Computed values

When a (11-20) slab of SrMg2Pt [R3m, #160] (6.9 Å slab) is calculated with vdW-DF3-opt1, the work function Φ is 3.03 eV.

We ran DFT-r2SCAN on Ca3AlSn2 [Pnma, #62] and found that its ΔHf is -0.61 eV atom⁻¹.

When LaRh2P2 [P4/nmm, #129] is calculated with DFT-r2SCAN, the CIELAB lightness L* is 72, the a* is 5, the b* coordinate in CIELAB colour space is 4 and the colour coordinate C* (CIELAB) is 6.

When ordered AlP0.8Sb0.2 [R3m, #160] (uniaxial [0001] strain of +0.75%) is calculated with DFT-r2SCAN, the mean atomic volume is 22.2 Å³ per atom.

We ran DFT-r2SCAN on W2TaMo3 [Cmm2, #35] (in the Ti2TaMo3 lattice) and found that its electronic DOS in a window of about ±0.2 eV centered on the Fermi energy is 0.454 states/eV per atom, its orientationally averaged unscreened plasma frequency is 6.818 eV and its ρ0λ averaged over transport directions is 8.924 10⁻¹⁶ Ω m².

We ran DFT-r2SCAN on OsSbS [P21/c, #14] and found that its elastic stiffness constant C44 is 96.6 GPa, its elastic stiffness constant C55 is 95.8 GPa, its elastic stiffness constant C66 is 120 GPa, its elastic stiffness constant C15 is 22.5 GPa, its elastic stiffness constant C25 is -17.5 GPa and its elastic stiffness constant C35 is -2.5 GPa.

We ran DFT-r2SCAN on Pd6In2P [P-62m] and found that its intraband plasma frequency is 4.59 eV, its r.m.s. Fermi speed is 6.23 ×10⁵ m/s, its interconnect figure of merit ρλ is 15.3 ×10⁻¹⁶ Ω m², its minimum plasma frequency is 4.18 eV, its ωp,max is 5.32 eV and its best-axis ρλ is 11.5 ×10⁻¹⁶ Ω m².

When YPtZnAl2 [I4mm, #107] is calculated with DFT-r2SCAN, the small-sphere absorption in water over the 400–700 nm range is 20 μm²/μm³ and the small-sphere absorption in water over the 700–1350 nm range is 4.7 μm²/μm³.

We ran DFT-HSE06 on ilmenite-type magnesium metagermanate [R-3, #148] (temperature: 300, grain: 20) and found that its lattice thermal conductivity along the most conductive direction at 300 K from the Boltzmann transport equation with HSE06 is 17.47 W/m-K, its mean phonon thermal conductivity κph at 300 K for isotopically pure material (Boltzmann transport, HSE06) is 16.74 W/m-K, its 4ph share of the total scattering rate of heat-carrying phonons at 300 K (HSE06 phonon BTE) is 3.1 %, its phonon mean free path at 50% cumulative lattice thermal conductivity at 300 K (BTE, HSE06) is 62.8 nm, its lattice thermal conductivity along the a axis at 300 K from the Boltzmann transport equation with HSE06 is 17.47 W/m-K and its κL along b at 300 K (BTE, HSE06) is 17.47 W/m-K.

We ran DFT-r2SCAN on YNi4P2 [P42/mnm] and found that its bare intraband plasma frequency ħω_p is 2.82 eV, its minimum unscreened plasma energy over polarizations is 2.60 eV, its position of the lowest plasmon resonance is 19.55 eV, its plasmonic quality factor −ε1/ε2 at 633 nm is 0.24, its αs (opaque sample) is 43 % and its visible transmittance T_vis at a film thickness of 10 nm is 36 %.

We ran r2SCAN+U+rVV10 on Hg3VS2F6 [C2/m, #12] (300 K) and found that its percentage ratio of third-order to harmonic forces under classical thermal sampling is 19, its four-phonon scattering as a percentage of all scattering of heat-carrying phonons is 24 and its coherences' conductivity κC as a percentage of total lattice thermal conductivity is 17.

We ran r2SCAN+rVV10 on a neutral vacancy on the Se sublattice in ordered Mg0.5Zn0.5Se [Pmn21, #31] (2a site (0, 0.38, 0.26), Se-rich conditions) and found that its formation energy of the unrelaxed defect is 4.72 eV and its net moment change is 0.0 μB.